Simulation summary

| Compound | Space group | Method | Result |
|---|---|---|---|
| NaLiPuS₃ | P2₁/m | r²SCAN | mean Bader charge on sodium atoms 0.86 e; mean Bader charge on lithium atoms 0.91 e; mean Bader charge on plutonium atoms 1.95 e; mean Bader charge on sulfur atoms -1.24 e |
| Cs₃Mn₂Br₇ | I4/mmm | r2SCAN+U+rVV10 | mean Bader charge on cesium atoms 0.85 e; mean Bader charge on manganese atoms 1.37 e; mean Bader charge on bromine atoms -0.75 e |
| V₅GaB₂ | I4/mcm | r²SCAN | mean Bader charge on vanadium atoms 0.87 e; mean Bader charge on gallium atoms -1.41 e; mean Bader charge on boron atoms -1.46 e |
| C12H32Se2Si4 | P-1 | r2SCAN+rVV10 | mean Bader charge on silicon atoms 2.17 e; mean Bader charge on carbon atoms -0.82 e; mean Bader charge on hydrogen atoms 0.03 e; mean Bader charge on selenium atoms 0.16 e |
| Sr2Zn3Al2 | C2/m | r²SCAN | mean Bader charge on strontium atoms 1.26 e; mean Bader charge on zinc atoms -0.86 e; mean Bader charge on aluminum atoms 0.03 e |
| C12H11NO3S2 | P21 | r2SCAN+rVV10 | mean Bader charge on carbon atoms 0.23 e; mean Bader charge on hydrogen atoms 0.06 e; mean Bader charge on oxygen atoms -1.05 e; mean Bader charge on nitrogen atoms -0.74 e; mean Bader charge on sulfur atoms 0.19 e |
| V₁₄MoRh | P4/mmm | r²SCAN | mean Bader charge on vanadium atoms 0.21 e; mean Bader charge on molybdenum atoms -1.11 e; mean Bader charge on rhodium atoms -1.83 e |
| Sc₃MnIr₄ | P4/mmm | r²SCAN | mean Bader charge on scandium atoms 1.63 e; mean Bader charge on manganese atoms 0.93 e; mean Bader charge on iridium atoms -1.45 e |
| Ca2Ti6O11N2 | Cm | r²SCAN | mean Bader charge on calcium atoms 1.65 e; mean Bader charge on titanium atoms 2.25 e; mean Bader charge on oxygen atoms -1.25 e; mean Bader charge on nitrogen atoms -1.53 e |
| ScTa₃C₄ | Cmmm | r²SCAN | mean Bader charge on scandium atoms 1.71 e; mean Bader charge on tantalum atoms 2.05 e; mean Bader charge on carbon atoms -1.96 e |
| VMoP | Pnma | r²SCAN | mean Bader charge on vanadium atoms 0.89 e; mean Bader charge on molybdenum atoms 0.53 e; mean Bader charge on phosphorus atoms -1.42 e |
| K₂Hg₃V₂O₈(OH)₂ | C2/m | r²SCAN | mean Bader charge on potassium atoms 0.88 e; mean Bader charge on mercury atoms 1.09 e; mean Bader charge on vanadium atoms 2.24 e; mean Bader charge on oxygen atoms -1.08 e; mean Bader charge on hydrogen atoms 0.64 e |
| Sr₂Al₃Si | Pmm2 | r²SCAN | mean Bader charge on strontium atoms 1.36 e; mean Bader charge on aluminum atoms -0.11 e; mean Bader charge on silicon atoms -2.38 e |
| ZrTiRh₄Zn₂ | P4/mmm | r²SCAN | mean Bader charge on zirconium atoms 1.71 e; mean Bader charge on titanium atoms 1.55 e; mean Bader charge on rhodium atoms -0.94 e; mean Bader charge on zinc atoms 0.25 e |
| Zr₂CuGa₃ | P6₃/mmc | r²SCAN | mean Bader charge on zirconium atoms 1.13 e; mean Bader charge on copper atoms -0.53 e; mean Bader charge on gallium atoms -0.58 e |
| V₄N₃ | I4/mmm | r²SCAN | mean Bader charge on vanadium atoms 1.30 e; mean Bader charge on nitrogen atoms -1.73 e |
| Zr₃NbBi | C2/m | r²SCAN | mean Bader charge on zirconium atoms 0.69 e; mean Bader charge on niobium atoms -0.80 e; mean Bader charge on bismuth atoms -1.28 e |
| La₆Sn₂Te₃Se | C2/m | r2SCAN+rVV10 | mean Bader charge on lanthanum atoms 1.53 e; mean Bader charge on tin atoms -1.80 e; mean Bader charge on tellurium atoms -1.38 e; mean Bader charge on selenium atoms -1.48 e |
| Nb₄AlGeC₂ | P6̄m2 | r²SCAN | mean Bader charge on niobium atoms 1.22 e; mean Bader charge on aluminum atoms -0.29 e; mean Bader charge on germanium atoms -0.89 e; mean Bader charge on carbon atoms -1.85 e |
| Mg5AgAu3 | P63/mcm | r²SCAN | mean Bader charge on magnesium atoms 1.57 e; mean Bader charge on silver atoms -0.65 e; mean Bader charge on gold atoms -2.40 e |
| TaSnSb | Fddd | r²SCAN | mean Bader charge on tantalum atoms 0.70 e; mean Bader charge on tin atoms -0.25 e; mean Bader charge on antimony atoms -0.45 e |
| Rb2NaPaS4 | P2/m | r2SCAN+rVV10 | mean Bader charge on rubidium atoms 0.80 e; mean Bader charge on sodium atoms 0.86 e; mean Bader charge on protactinium atoms 2.35 e; mean Bader charge on sulfur atoms -1.20 e |
| Cu₈AgAl₄ | Pmm2 | r²SCAN | mean Bader charge on copper atoms -0.71 e; mean Bader charge on silver atoms -0.25 e; mean Bader charge on aluminum atoms 1.48 e |
| NiTeF₆ | R3̄ | r2SCAN+U | mean Bader charge on nickel atoms 1.53 e; mean Bader charge on tellurium atoms 2.81 e; mean Bader charge on fluorine atoms -0.72 e |